Computed values

Task: estimate the DFT-HSE06 result for ZrAgGa (space group P63/mmc).
Answer: conventional cell volume 110.3 Å³ and number of atoms in the cell 6

Q: What does PET-OMat-S+D3(BJ) (machine-learned potential) give for wolframite-type magnesium wolframate?
A: The cell volume V (12 atoms) is 134.5 Å³.

Q: What does r²SCANh give for Ag15ZnSiP15N32 (space group I-4)?
A: The volume of the unit cell is 1399 Å³ and the number of atoms in the cell is 128.

Task: estimate the HSEsol result for neodymium gallium oxide (space group Pnma).
Answer: unit cell volume 225.2 Å³ and number of atoms in the cell 20

Task: estimate the DFT-r2SCAN result for Ta3W4C3 (space group I4/mmm).
Answer: unit-cell volume 262.6 Å³, number of atoms in the cell 20 and volume per atom 13.13 Å³

Task: estimate the DFT-HSE06 result for CaCu2GaSi (space group I4mm).
Answer: cell volume V 172.9 Å³ and number of formula units Z 2

Q: What does DFT-PBE give for MoSi2-type Ti2Pd (space group I4/mmm)?
A: The cell volume (6 atoms) is 96.94 Å³ and the volume per atom is 16.16 Å³.

Task: estimate the r²SCAN+D3(BJ) result for Zr2TiSnS6Se2 (space group Cm).
Answer: cell volume V 548.8 Å³ and number of atoms in the cell 24

Q: What does DFT-r2SCAN give for PbZnF6 (space group R-3)?
A: The unit cell volume (hexagonal axes) is 331.4 Å³ and the number of formula units Z is 3.

Q: What does DFT-r2SCAN give for Pd3Cu2 (space group R-3m)?
A: The unit cell volume (hexagonal axes, 15 atoms) is 205.4 Å³ and the volume per atom is 13.69 Å³.

Q: What does DFT-r2SCAN give for HfPdAgZn (space group F-43m)?
A: The volume of the conventional unit cell is 266.5 Å³ and the number of atoms in the cell is 16.

Q: What does PET-MAD-S 1.6 (machine-learned potential) give for AlB2N2P (space group I-4m2)?
A: The volume of the unit cell (Z = 2) is 112.7 Å³.

Q: What does DFT-PBEsol give for Fe2CoPt2Ru3 (space group Pmm2)?
A: The unit cell volume is 103.2 Å³ and the number of formula units Z is 1.

Task: estimate the r²SCAN+SOC result for LaNi2P2 (space group I4/mmm).
Answer: cell volume V 154.4 Å³ and number of atoms in the cell 10

Task: estimate the DFT-PBEsol result for Pb5SnTe6 (space group C2/m).
Answer: conventional cell volume 793.3 Å³, number of atoms in the cell 24 and volume per atom 33.06 Å³

Task: estimate the PET-OMat-S (machine-learned potential) result for Mn6FeAlO2 (space group Fm-3m).
Answer: volume of the unit cell (40 atoms) 650.6 Å³

Q: What does r²SCAN+U+rVV10 give for K2Cu(C2O4)2·4H2O (space group P21/c)?
A: The cell volume is 561.6 Å³ and the number of atoms in the cell is 54.

Q: What does DFT (LDA) give for ZrSSe (space group P3m1)?
A: The volume of the conventional unit cell (Z = 1) is 66.67 Å³.

Task: estimate the DFT-r2SCAN result for beta-niobium oxide phosphate (space group Pnma).
Answer: unit cell volume 408.0 Å³ and number of formula units Z 4

Q: What does DFT-r2SCAN give for NaAg4Sb2 (space group R-3m)?
A: The unit cell volume (hexagonal axes, 21 atoms) is 480.4 Å³ and the volume per atom is 22.88 Å³.

Q: What does DFT-r2SCAN give for Pb2SnZnS4 (space group P4/mmm)?
A: The cell volume is 193.7 Å³ and the number of formula units Z is 1.

Task: estimate the DFT-r2SCAN result for RuO(PO4) (space group C2/c).
Answer: conventional cell volume (28 atoms) 326.2 Å³

Task: estimate the DFT-r2SCAN result for ScMg2Si2 (space group P42/mnm).
Answer: unit cell volume 377.4 Å³, number of atoms in the cell 20 and volume per atom 18.87 Å³

Task: estimate the DFT-r2SCAN result for CsKNa2SeTe (space group P4mm).
Answer: volume of the unit cell 208.4 Å³ and number of formula units Z 1

Task: estimate the PET-MAD-S 1.6 (machine-learned potential) result for Pt3NiSi4 (space group Pm).
Answer: unit-cell volume 114.7 Å³ and number of atoms in the cell 8

Q: What does DFT-r2SCAN give for ReB2-type WB2 (space group P63/mmc)?
A: The cell volume V is 57.18 Å³, the number of atoms in the cell is 6 and the volume per atom is 9.530 Å³.

Q: What does r²SCAN+rVV10 give for CaGeTe2 (space group R-3m)?
A: The unit cell volume (hexagonal axes) is 353.4 Å³, the number of atoms in the cell is 12 and the volume per atom is 29.45 Å³.

Task: estimate the DFT-r2SCAN result for Ca5NbO6 (space group C2/m).
Answer: cell volume (24 atoms) 312.5 Å³

Q: What does DFT-r2SCAN give for Hf3VC4 (space group C2/m)?
A: The unit-cell volume (Z = 2) is 185.4 Å³.

Task: estimate the AM05 result for CoAgBi6 (space group R-3).
Answer: unit-cell volume (hexagonal axes) 644.0 Å³ and number of atoms in the cell 24

Task: estimate the DFT-r2SCAN result for Ga2STe2 (space group Cm).
Answer: volume of the conventional unit cell (10 atoms) 291.7 Å³

Q: What does DFT-PBEsol give for Sc2AuCuGe2 (space group P3m1)?
A: The volume of the unit cell (Z = 1) is 102.6 Å³.